RhMn (Pm-3m) | DFT (PBEsol) | unit-cell volume (Z = 1): 26.68 Å³ | volume per atom: 13.34 Å³
F4 Li2 Ti1 (Fd-3m, No. 227) | r²SCAN+U | unit-cell volume (56 atoms): 622.2 Å³